With r²SCAN+rVV10, we obtain for amorphous In17Se83 (remark: a learned potential made the glass) a S_vib(300 K) of 5.28 k_B per atom and a zero-point vibrational energy of 23.6 meV per atom.
With r²SCAN+rVV10, we obtain for amorphous hafnium aluminum silicon oxide (Hf0.39Al0.34Si0.27O1.83) (remark: a learned potential made the glass) a S_vib(300 K) of 1.96 k_B per atom and a zero-point vibrational energy of 85.1 meV per atom.
Calculations on amorphous Al88Hf12 oxide with r²SCAN+rVV10 (remark: a learned potential made the glass) yield a S_vib(300 K) of 1.67 k_B per atom and a zero-point vibrational energy of 88.2 meV per atom.
Calculations on a-SiZrLaON (23.7 at.% Si, 6.8 at.% Zr, 5.4 at.% La, 53.8 at.% O and 10.2 at.% N) with r²SCAN+rVV10 (remark: a learned potential made the glass) yield a S_vib(300 K) of 1.94 k_B per atom and a zero-point vibrational energy of 91.5 meV per atom.
With r²SCAN+rVV10, we obtain for a-Se-Ge-Sn-Sb (18 at.% Ge, 13 at.% Sn and 6 at.% Sb, balance Se) (remark: a learned potential made the glass) a S_vib(300 K) of 5.04 k_B per atom and a zero-point vibrational energy of 25.5 meV per atom.
With r2SCAN meta-GGA, we obtain for Fe-B-W amorphous alloy (32 at.% B and 13 at.% W, balance Fe) (remark: a learned potential made the glass) a S_vib(300 K) of 2.78 k_B per atom and a zero-point vibrational energy of 55.7 meV per atom.
Calculations on amorphous Si78B13Al9 oxynitride with 10% N with r²SCAN+rVV10 (remark: a learned potential made the glass) yield a S_vib(300 K) of 1.62 k_B per atom and a zero-point vibrational energy of 107 meV per atom.
Calculations on amorphous barium aluminum hafnium oxide (Ba0.4Al0.35Hf0.25O1.425) with r²SCAN+rVV10 (remark: a learned potential made the glass) yield a S_vib(300 K) of 2.75 k_B per atom and a zero-point vibrational energy of 66.1 meV per atom.
Calculations on amorphous tin aluminum oxide (Sn0.78Al0.22O1.89) with r²SCAN+rVV10 (remark: a learned potential made the glass) yield a S_vib(300 K) of 2.19 k_B per atom and a zero-point vibrational energy of 73.3 meV per atom.
With r²SCAN+rVV10, we obtain for a-AlBaSiLaON (21.5 at.% Al, 10.3 at.% Ba, 7.7 at.% Si, 3.4 at.% La, 44.4 at.% O and 12.5 at.% N) (remark: a learned potential made the glass) a S_vib(300 K) of 2.21 k_B per atom and a zero-point vibrational energy of 81.1 meV per atom.
Calculations on amorphous tantalum yttrium silicon oxide (Ta0.52Y0.37Si0.11O2.075) with r²SCAN+rVV10 (remark: a learned potential made the glass) yield a S_vib(300 K) of 2.39 k_B per atom and a zero-point vibrational energy of 71.9 meV per atom.
Calculations on amorphous As30Te56Se14 with r²SCAN+rVV10 (remark: a learned potential made the glass) yield a S_vib(300 K) of 5.68 k_B per atom and a zero-point vibrational energy of 20.5 meV per atom.
With r2SCAN meta-GGA, we obtain for Fe-B-Nb-Ag amorphous alloy (22 at.% B, 2 at.% Nb and 0.2 at.% Ag, balance Fe) (remark: a learned potential made the glass) a S_vib(300 K) of 2.92 k_B per atom and a zero-point vibrational energy of 50.5 meV per atom.
Calculations on amorphous Zr67W28Si5 with r2SCAN meta-GGA (remark: a learned potential made the glass) yield a S_vib(300 K) of 4.64 k_B per atom and a zero-point vibrational energy of 25.9 meV per atom.
With r²SCAN+rVV10, we obtain for amorphous gallium tin indium zinc oxide (Ga0.36Sn0.24In0.2Zn0.2O1.52) (remark: a learned potential made the glass) a S_vib(300 K) of 2.50 k_B per atom and a zero-point vibrational energy of 66.1 meV per atom.
With r²SCAN+rVV10, we obtain for a-Ge-Sb-Se (35 at.% Sb and 30 at.% Se, balance Ge) (remark: a learned potential made the glass) a S_vib(300 K) of 5.04 k_B per atom and a zero-point vibrational energy of 24.4 meV per atom.
Calculations on a-AlON (44.4 at.% Al, 33.3 at.% O and 22.2 at.% N) with r²SCAN+rVV10 (remark: a learned potential made the glass) yield a S_vib(300 K) of 1.48 k_B per atom and a zero-point vibrational energy of 93.1 meV per atom.
Calculations on amorphous Fe76B24 with r2SCAN meta-GGA (remark: a learned potential made the glass) yield a S_vib(300 K) of 2.90 k_B per atom and a zero-point vibrational energy of 51.4 meV per atom.
With r²SCAN+rVV10, we obtain for amorphous hafnium strontium oxide (Hf0.7Sr0.3O1.7) (remark: a learned potential made the glass) a S_vib(300 K) of 2.72 k_B per atom and a zero-point vibrational energy of 61.9 meV per atom.
With r²SCAN+rVV10, we obtain for amorphous silicon lanthanum barium oxide (Si0.52La0.25Ba0.23O1.645) (remark: a learned potential made the glass) a S_vib(300 K) of 2.48 k_B per atom and a zero-point vibrational energy of 79.5 meV per atom.
With r²SCAN+rVV10, we obtain for amorphous silicon magnesium oxide (Si0.85Mg0.15O1.85) (remark: a learned potential made the glass) a S_vib(300 K) of 1.73 k_B per atom and a zero-point vibrational energy of 101 meV per atom.
Calculations on amorphous indium magnesium oxide (In0.74Mg0.26O1.37) with r²SCAN+rVV10 (remark: a learned potential made the glass) yield a S_vib(300 K) of 2.54 k_B per atom and a zero-point vibrational energy of 62.0 meV per atom.
Calculations on amorphous Zn50Ge30W20 oxide with r²SCAN+rVV10 (remark: a learned potential made the glass) yield a S_vib(300 K) of 2.59 k_B per atom and a zero-point vibrational energy of 70.2 meV per atom.
Calculations on amorphous Si54N46 at 2.952 g/cm³ with r²SCAN+rVV10 (remark: a learned potential made the glass) yield a S_vib(300 K) of 1.41 k_B per atom and a zero-point vibrational energy of 100 meV per atom.